When cubic Cs2HgTe (Fm-3m) is calculated with r²SCAN+rVV10, the unit cell volume (16 atoms) is 694.2 Å³. When trigonal LiPbI3 (P3m1) is calculated with r²SCAN+rVV10, the unit cell volume (Z = 1) is 193.0 Å³ and the volume per atom is 38.60 Å³. When monoclinic FePSe (P21/c) is calculated with DFT-r2SCAN, the unit cell volume is 173.1 Å³ and the number of formula units Z is 4. We ran DFT-r2SCAN on tetragonal CsCu4Se3 (P4/mmm) and found that its unit cell volume (Z = 1) is 168.9 Å³. When monoclinic La6Al3Ga2Ge (C2) is calculated with DFT-PBEsol, the unit cell volume (Z = 2) is 650.6 Å³. We ran DFT-PBEsol on orthorhombic Ca2CdCuO4 (Cmmm) and found that its unit cell volume is 204.8 Å³, its number of atoms in the cell is 16 and its volume per atom is 12.80 Å³. When cubic MgLi2Sn (Fm-3m) is calculated with DFT-PBE, the unit cell volume (Z = 4) is 298.1 Å³. When monoclinic Sc3Se2S2 (C2/m) is calculated with MACE-MPA-0 (machine-learned potential), the unit cell volume is 298.7 Å³ and the number of atoms in the cell is 14. We ran DFT-r2SCAN on orthorhombic CrFeB2 (Amm2) and found that its unit cell volume is 65.76 Å³ and its number of formula units Z is 2. When cubic La2CoTiO6 (Fm-3m) is calculated with CHGNet 0.3.0 (machine-learned potential) (remark: not the ground state), the unit cell volume (Z = 4) is 491.1 Å³. We ran DFT-HSE06 on RbSn2Te2Cl (Pmn21) and found that its unit cell volume is 425.4 Å³ and its number of atoms in the cell is 12. When orthorhombic CaIrSi2 (Cmcm) is calculated with DFT-r2SCAN, the unit cell volume (16 atoms) is 292.5 Å³. When Cu3In2Sb (Amm2) is calculated with DFT-PBEsol, the unit cell volume is 216.1 Å³, the number of atoms in the cell is 12 and the volume per atom is 18.01 Å³. We ran DFT-r2SCAN on La2Ni4AlSi (P-3m1) and found that its unit cell volume (8 atoms) is 143.8 Å³. We ran DFT-r2SCAN on trigonal KBa2Ta2VO9 (P-3m1) and found that its unit cell volume (Z = 1) is 196.5 Å³. When In2PBi (I-42d) is calculated with AM05, the unit cell volume (16 atoms) is 498.7 Å³. We ran DFT-HSE06 on tetragonal Sn2SiGeO8 (I-4m2) and found that its unit cell volume (24 atoms) is 262.5 Å³. When rhombohedral CdBe4S5 (R3m) is calculated with PW91, the unit cell volume (hexagonal axes) is 493.2 Å³ and the number of formula units Z is 3. When TiRu3Ge2 (P-3m1) is calculated with DFT-r2SCAN, the unit cell volume is 82.32 Å³ and the number of formula units Z is 1. When monoclinic GeSn2N4 (Pm) is calculated with DFT-PBEsol, the unit cell volume is 207.9 Å³ and the number of formula units Z is 2. We ran DFT-PBEsol on Fe2Zn3Ge (P63/mmc) and found that its unit cell volume (12 atoms) is 159.4 Å³ and its volume per atom is 13.28 Å³. We ran PET-MAD-S 1.6 (machine-learned potential) on rhombohedral HgPb3Se2Te2 (R3m) and found that its unit cell volume (hexagonal axes) is 738.4 Å³ and its number of atoms in the cell is 24. When rhombohedral B2AsBi (R3m) is calculated with revPBE0, the unit cell volume (hexagonal axes) is 408.1 Å³, the number of atoms in the cell is 24 and the volume per atom is 17.01 Å³. We ran DFT-HSE06 on monoclinic Zn2Mn2S3Te (Pm) and found that its unit cell volume is 180.2 Å³, its number of formula units Z is 1 and its volume per atom is 22.52 Å³. When trigonal Tl5Si2 (P-3m1) is calculated with DFT-r2SCAN, the unit cell volume is 2151 Å³, the number of formula units Z is 11 and the volume per atom is 27.94 Å³. When orthorhombic CsPbF3 (Amm2) is calculated with r²SCAN+rVV10, the unit cell volume (10 atoms) is 215.8 Å³. We ran DFT-PBEsol on monoclinic HgBr3 (C2) and found that its unit cell volume (16 atoms) is 573.6 Å³. We ran DFT-PBEsol on monoclinic Hg4Mg2SeTe5 (Cm) and found that its unit cell volume is 793.1 Å³ and its number of formula units Z is 2. We ran PBE+D3(BJ) on Mg2Pb (Fm-3m) and found that its unit cell volume is 314.5 Å³ and its number of atoms in the cell is 12. We ran GFN1-xTB (tight binding) on orthorhombic Ga5P2As3 (Imm2) and found that its unit cell volume is 466.6 Å³ and its number of formula units Z is 2. We ran DFT-PBEsol on B2 ScAg and found that its unit cell volume is 38.72 Å³ and its number of atoms in the cell is 2. We ran r²SCAN+D4 on ZnTeO3 (R-3) and found that its unit cell volume (hexagonal axes) is 444.0 Å³ and its number of atoms in the cell is 30.